Calculated properties

- Ba3NiSb2O9 [P63mc]: r2SCAN+U hole eff. mass (ab plane) 1.9 mₑ
- MgSiAsP [No. 24], Nb on the Si site: r2SCAN with HSE06 band edges trap level E_t − E_v (1+/0) 0.88 eV, trap depth E_c − E_t (1+/0) 1.02 eV, trap level E_t − E_v (0/1−) 1.77 eV, trap depth E_c − E_t (0/1−) 0.12 eV
- MgMn₃Pt₁₂ [No. 123]: r2SCAN+SOC magnetic anisotropy energy density -0.52 MJ/m³, magnetocrystalline anisotropy energy -0.26 meV per magnetic atom, spin contribution to the magnetization 0.68 T
- CrMn₃Ni₁₂ [No. 123]: r2SCAN orbital-resolved DOS at E_F for Cr 3d (eV⁻¹ per Cr atom) 1.21, orbital-resolved DOS at E_F for Mn 3d (eV⁻¹ per Mn atom) 0.19, orbital-resolved DOS at E_F for Ni 3d (eV⁻¹ per Ni atom) 0.52
- ordered SrPd₂In₀.₅Ga₁.₅ [No. 115]: r2SCAN interband imaginary permittivity ε″ at 3 eV 5.4, interband imaginary permittivity ε″ at 5 eV 4.7
- TaPtS₃Se [No. 156]: r2SCAN+D3(BJ) mean density of states in a window of roughly ±0.2 eV centred on E_F 0.672 states/eV per atom
- TiIr₄Al₅ [No. 123], (110) face, 6.2 Å slab: HSE06 (remark: doubtful: it includes the strain energy of another functional's geometry) specific surface energy 2.3 J/m²
- germanium/In₀.₄₃₇₅Ga₀.₅₆₂₅As₀.₁₂₅P₀.₈₇₅ heterostructure on a (110) Ge substrate: HSE06+SOC valence band offset (Ge relative to In₀.₄₃₇₅Ga₀.₅₆₂₅As₀.₁₂₅P₀.₈₇₅) 0.921 eV, calculated energy gap of Ge 0.716 eV, calculated energy gap of In₀.₄₃₇₅Ga₀.₅₆₂₅As₀.₁₂₅P₀.₈₇₅ 1.815 eV
- Cd₂ZnTe₃ [No. 9], Cd self-interstitial, under the most favorable growth conditions for the defect: r2SCAN+rVV10 with HSE06 band edges (remark: further charges may be stable) formation energy with the Fermi level at midgap 1.45 eV
- ZnAl₂Se₃S [No. 1]: r2SCAN frequency of the most intense Raman mode 141 cm⁻¹, area percentage of the strongest Raman peak 33, scattering efficiency of the most intense Raman band 490 ×10⁻⁹ per cm per sr, spectrally integrated Raman efficiency (all bands) 1500 ×10⁻⁹ per cm per sr, mean ε_∞ 5.41
- Dy₂O₂S [No. 164]: r2SCAN shifted to the HSE06 gap (remark: 4f levels left out) absorption threshold for vertical transitions at α = 1 μm⁻¹ 4.79 eV, calculated absorption onset relative to the band gap 0.70 eV, absorption threshold for vertical transitions at α = 10 μm⁻¹ 5.50 eV, direct absorption coefficient at 589 nm 0.00 per μm, photovoltaic efficiency limit of a 0.5 μm film from direct optical transitions 0.0 %
- Y₂Ga₈Al [No. 123]: r2SCAN Re ε_r at 633 nm wavelength -20, Im(ε) at 633 nm 30